Calculations on Cl on the O site in orthorhombic lead zirconate (site 4f at 0 0.5 0.27) with r2SCAN with HSE06 band edges (remark: further charges may be stable) yield a (−/+) CTL above the VBM of 3.63 eV and a (−/+) CTL below the CBM of 0.23 eV.
With HSE12s, we obtain for V2MoNi (space group P4/mmm) a calculated bandgap energy of 0.00 eV.
With HSE06+SOC, we obtain for free carriers (electrons) in YSbSe3 (space group P21/m) a (PF/τ)_max (300 K) of 6.1 ×10¹⁰ W/(m K² s), a (PF/τ)_max (600 K) of 12 ×10¹⁰ W/(m K² s) and a (PF/τ)_max (900 K) of 19 ×10¹⁰ W/(m K² s).
With MACE-MPA-0 (machine-learned potential), we obtain for Rh2PdAl (space group P4/mmm) a ΔHf of -0.45 eV/atom.